{"formula": "Zr3TaIn2C2", "sg": "P3m1", "xc": "WC", "density of electronic states g(E) within roughly 0.2 eV on either side of the Fermi level [states/eV per atom]": 0.352}
{"formula": "MnPd8", "sg": "I4/mmm", "case": "-1.5% biaxial strain in (110), no Poisson relaxation", "xc": "r²SCAN", "density of electronic states g(E) within roughly 0.2 eV on either side of the Fermi level [states/eV per atom]": 0.861, "near-EF spin polarization [%]": -24.76, "highest spin magnetic moment among all atomic sites [μ_B]": 4.216, "average in-plane normal stress (+ tensile, − compressive) [GPa]": -6.107}
{"formula": "Au4Cu3In", "sg": "I4/mmm", "xc": "v2-sregTM", "density of electronic states g(E) within roughly 0.2 eV on either side of the Fermi level [states/eV per atom]": 0.342}
{"formula": "ScPt5In2", "sg": "I4/mmm", "xc": "SCAN+rVV10", "density of electronic states g(E) within roughly 0.2 eV on either side of the Fermi level [states/eV per atom]": 0.321}